First-principles data

SrCoGa4 (Pmma), (101) surface, ending in Sr over Ga by r2SCAN => work function 3.1 eV
Co3PtNi2, (100) film, about 11 Å thick (on the ordered crystal's own axes), with Fe for the outermost Ni by PBEsol => work function 4.4 eV
BaPb3 (R-3m), (0001) surface, 22.9 Å film by r2SCAN => work function 3.1 eV
ordered Hf0.5Ti0.5N(110) slab (P4/mmm), top layer HfTiN2, then HfTiN2 by r2SCAN => work function 2.3 eV
LuCoC(001) slab (P4_2/mmc), top layer a half-occupied layer of Lu, then CoC by r2SCAN => work function 2.1 eV
ScPd, thin (110)-oriented layer, about 9 Å thick, with Zr for the outermost Sc by mBEEF => work function 2.9 eV
Ti4O (Pmmm), (001) surface, ending in 2 Ti over 2 Ti and Ti2O2 by r2SCAN => work function 3.5 eV
Cu4Ti7S16(10-11) slab (R3m), top layer 2 S (out of 3 S), then S by r2SCAN => work function 5.3 eV